Computed values

Sb on the Ge site in GeO4Sn [I4_1md] (at the defect's most favorable μ limit) was studied in r2SCAN with HSE06 band edges (remark: further charges may be stable), where its formation energy with Fermi level at valence band top (charge +1) equals -2.70 eV.

AlGaN3Sc [P3m1] (ε_[1-100] = +1%, uniaxial) was studied in M06-SX, where its calculated band gap equals 2.9 eV.